Simulation summary

* TiGeO$_4$ in I4$_1$/a: DFT (LDA) conventional cell volume (Z = 4) 220.7 Å³, volume per atom 9.194 Å³
* Zn$_3$Mg$_2$S$_4$O in C2: DFT-r2SCAN conventional cell volume 370.6 Å³, number of atoms in the cell 20, volume per atom 18.53 Å³